Compound; Symmetry; Functional; Result
tetragonal Ti-Ag-Zn compound TiAg3Zn12; P4/mmm; DFT-r2SCAN; "convex hull distance ΔE_hull 32 meV per atom; atomisation energy per atom 1.99 eV atom⁻¹; D(E_F) 0.28 per eV per atom; Sommerfeld constant without mass enhancement 10.6 mJ/(mol K²); mass density 8.11 g/cm3"
tetragonal neodymium ruthenium germanide NdRuGe; P4/nmm; DFT-r2SCAN; "convex hull distance ΔE_hull 0.0 meV per atom; D(E_F) 0.79 per eV per atom; Sommerfeld constant without mass enhancement 5.58 mJ/(mol K²); mass density 8.31 g/cm3"
rhombohedral potassium bismuth fluoride K6BiF12; R-3; DFT-r2SCAN; "convex hull distance ΔE_hull 106 meV per atom; atomisation energy per atom 3.44 eV atom⁻¹; D(E_F) 0.64 per eV per atom; Sommerfeld constant without mass enhancement 28.7 mJ/(mol K²); mass density 2.79 g/cm3; energy of formation including the spin-orbit interaction -2.470 eV atom⁻¹"
rhombohedral Sc-Mg-Pd-Ga compound Sc2MgPd4Ga; R-3m; DFT-r2SCAN; "convex hull distance ΔE_hull 11 meV per atom; atomisation energy per atom 4.48 eV atom⁻¹; D(E_F) 0.51 per eV per atom; Sommerfeld constant without mass enhancement 9.60 mJ/(mol K²); mass density 7.74 g/cm3"
triclinic aluminum boride Al3B28; P1; DFT-r2SCAN; "convex hull distance ΔE_hull 0.0 meV per atom; atomisation energy per atom 5.98 eV atom⁻¹; D(E_F) 0.04 per eV per atom; Sommerfeld constant without mass enhancement 2.5 mJ/(mol K²); mass density 2.62 g/cm3"
monoclinic Ti-Pt-Cu compound Ti2Pt3Cu2; C2/m; DFT-r2SCAN; "convex hull distance ΔE_hull 73 meV per atom; atomisation energy per atom 5.57 eV atom⁻¹; D(E_F) 0.49 per eV per atom; Sommerfeld constant without mass enhancement 7.98 mJ/(mol K²); mass density 13.35 g/cm3; energy of formation including the spin-orbit interaction -0.678 eV atom⁻¹"
ThSb; Fm-3m; r2SCAN+rVV10; "convex hull distance ΔE_hull 0.0 meV per atom; atomisation energy per atom 5.66 eV atom⁻¹; D(E_F) 0.73 per eV per atom; Sommerfeld constant without mass enhancement 3.44 mJ/(mol K²); mass density 9.18 g/cm3; energy of formation including the spin-orbit interaction -1.089 eV atom⁻¹"
monoclinic Ba-Pd-Ag compound Ba2PdAg2; C2/m; DFT-r2SCAN; "convex hull distance ΔE_hull 32 meV per atom; atomisation energy per atom 3.16 eV atom⁻¹; D(E_F) 0.50 per eV per atom; Sommerfeld constant without mass enhancement 5.90 mJ/(mol K²); mass density 6.37 g/cm3"
orthorhombic Fe-Ni compound Fe2Ni; Cmcm; DFT-r2SCAN; "convex hull distance ΔE_hull 37 meV per atom; atomisation energy per atom 4.70 eV atom⁻¹; D(E_F) 0.41 per eV per atom; Sommerfeld constant without mass enhancement 2.88 mJ/(mol K²); mass density 8.15 g/cm3"
orthorhombic Pt-Zn compound Pt5Zn6; Immm; DFT-r2SCAN; "convex hull distance ΔE_hull 28 meV per atom; atomisation energy per atom 3.96 eV atom⁻¹; D(E_F) 0.22 per eV per atom; Sommerfeld constant without mass enhancement 5.6 mJ/(mol K²); mass density 13.87 g/cm3; energy of formation including the spin-orbit interaction -0.541 eV atom⁻¹"
monoclinic barium calcium tantalum oxide Ba2CaTaO6; C2/m; DFT-r2SCAN; "convex hull distance ΔE_hull 81 meV per atom; atomisation energy per atom 6.18 eV atom⁻¹; D(E_F) 0.57 per eV per atom; Sommerfeld constant without mass enhancement 13.4 mJ/(mol K²); mass density 6.39 g/cm3; energy of formation including the spin-orbit interaction -3.062 eV atom⁻¹"
tetragonal La-Pd-Ga compound La2PdGa10; I4/mmm; DFT-r2SCAN; "convex hull distance ΔE_hull 0.0 meV per atom; atomisation energy per atom 3.69 eV atom⁻¹; D(E_F) 0.24 per eV per atom; Sommerfeld constant without mass enhancement 7.3 mJ/(mol K²); mass density 7.07 g/cm3"
hexagonal Y-Fe-Al-Sn compound Y3FeAl3Sn2; P-62m; DFT-r2SCAN; "convex hull distance ΔE_hull 64 meV per atom; atomisation energy per atom 4.40 eV atom⁻¹; D(E_F) 0.19 per eV per atom; Sommerfeld constant without mass enhancement 3.96 mJ/(mol K²); mass density 5.44 g/cm3; energy of formation including the spin-orbit interaction -0.583 eV atom⁻¹"
trigonal niobium vanadium antimonide Nb3V8Sb; P3m1; DFT-r2SCAN; "convex hull distance ΔE_hull 90 meV per atom; atomisation energy per atom 4.98 eV atom⁻¹; D(E_F) 1.07 per eV per atom; Sommerfeld constant without mass enhancement 30.2 mJ/(mol K²); mass density 7.39 g/cm3; energy of formation including the spin-orbit interaction -0.047 eV atom⁻¹"
triclinic Co-Ru-Ir compound Co2Ru2Ir5; P-1; DFT-r2SCAN; "convex hull distance ΔE_hull 79 meV per atom; atomisation energy per atom 6.36 eV atom⁻¹; D(E_F) 1.06 per eV per atom; Sommerfeld constant without mass enhancement 22.50 mJ/(mol K²); mass density 17.66 g/cm3; energy of formation including the spin-orbit interaction 0.035 eV atom⁻¹"
tetragonal Ti-Co-Zn compound Ti3CoZn2; P4/mmm; DFT-r2SCAN; "convex hull distance ΔE_hull 30 meV per atom; atomisation energy per atom 3.90 eV atom⁻¹; D(E_F) 0.50 per eV per atom; Sommerfeld constant without mass enhancement 7.02 mJ/(mol K²); mass density 6.25 g/cm3"
NiCoS4; P21/c; DFT-r2SCAN; "convex hull distance ΔE_hull 7 meV per atom; atomisation energy per atom 3.97 eV atom⁻¹; D(E_F) 0.16 per eV per atom; Sommerfeld constant without mass enhancement 2.28 mJ/(mol K²); mass density 4.63 g/cm3"
orthorhombic La-Cu-In compound LaCu2In5; Immm; DFT-r2SCAN; "convex hull distance ΔE_hull 48 meV per atom; atomisation energy per atom 3.25 eV atom⁻¹; D(E_F) 0.29 per eV per atom; Sommerfeld constant without mass enhancement 5.44 mJ/(mol K²); mass density 7.81 g/cm3"
hexagonal erbium copper silicide ErCuSi; P6_3/mmc; DFT-r2SCAN; "convex hull distance ΔE_hull 0.0 meV per atom; D(E_F) 0.35 per eV per atom; Sommerfeld constant without mass enhancement 2.49 mJ/(mol K²); mass density 7.99 g/cm3"
tetragonal Ca6As3O2; I4/mmm; DFT-r2SCAN; "convex hull distance ΔE_hull 81 meV per atom; atomisation energy per atom 4.42 eV atom⁻¹; D(E_F) 0.43 per eV per atom; Sommerfeld constant without mass enhancement 11.0 mJ/(mol K²); mass density 3.35 g/cm3"
tetragonal Y-Sc-Ag compound YSc2Ag2; P4/mbm; DFT-r2SCAN; "convex hull distance ΔE_hull 93 meV per atom; atomisation energy per atom 3.74 eV atom⁻¹; D(E_F) 1.03 per eV per atom; Sommerfeld constant without mass enhancement 12.15 mJ/(mol K²); mass density 5.73 g/cm3"
orthorhombic ZrAsTe; Immm; DFT-r2SCAN; "convex hull distance ΔE_hull 0.0 meV per atom; atomisation energy per atom 4.63 eV atom⁻¹; D(E_F) 0.12 per eV per atom; Sommerfeld constant without mass enhancement 0.87 mJ/(mol K²); mass density 6.74 g/cm3; energy of formation including the spin-orbit interaction -1.015 eV atom⁻¹"
Ba2BiSbTe5; Cmc21; r2SCAN+rVV10; "convex hull distance ΔE_hull 54 meV per atom; atomisation energy per atom 3.48 eV atom⁻¹; D(E_F) 0.08 per eV per atom; Sommerfeld constant without mass enhancement 1.62 mJ/(mol K²); mass density 6.13 g/cm3; energy of formation including the spin-orbit interaction -0.976 eV atom⁻¹"
Sc4Ir3Pt; P4/mmm; DFT-r2SCAN; "convex hull distance ΔE_hull 9 meV per atom; atomisation energy per atom 6.56 eV atom⁻¹; D(E_F) 0.31 per eV per atom; Sommerfeld constant without mass enhancement 5.92 mJ/(mol K²); mass density 11.72 g/cm3; energy of formation including the spin-orbit interaction -1.140 eV atom⁻¹"